Compound  Symmetry  Case  Functional  Energy relative to the Imm2 ordering with 29% unlike pairs [meV atom⁻¹]
Mg2Zn5O7  Imm2, #44  Imm2-type order, 48% pairs of dissimilar atoms  r2SCAN meta-GGA  -2.982